First-principles data

Within r²SCAN+rVV10, orthorhombic InNaK$_{2}$Sb$_{2}$ [#64] is found to have a theoretical E$_{P}$ at the smallest direct gap of 2.11 eV.

rock salt CaO [#225] was studied in r2SCAN, where its theoretical E$_{P}$ at the smallest direct gap equals 3.07 eV.

Within r²SCAN+U, inverse spinel Fe$_{2}$NiO$_{4}$ [#74] (gap: HSE06, wavelength: 589, thickness: 500) is found to have a theoretical E$_{P}$ at the smallest direct gap of 0.54 eV.

tetragonal Ta$_{2}$O$_{3}$Cl$_{3}$ [#123] (gap: G0W0, wavelength: 589, thickness: 500) was studied in r2SCAN, where its theoretical E$_{P}$ at the smallest direct gap equals 0.00 eV.